Calculated properties

| Compound | Symmetry | Functional | Result |
|---|---|---|---|
| loellingite FeAs2(101)/rock-salt NiO(100) heterojunction | - | r2SCAN+rVV10 with HSE06 band edges | VBO (FeAs2 relative to NiO) 1.68 eV; CBO (FeAs2 relative to NiO) -1.63 eV |
| K2TlInBr4 | P2/m | r2SCAN+rVV10 shifted to the HSE06 gap | long-wavelength refractive index 1.92; high-frequency dielectric constant 3.67; n at 589 nm 1.99; double refraction at long wavelengths 0.012; optical birefringence at 589 nm 0.015; Abbe coefficient 17 |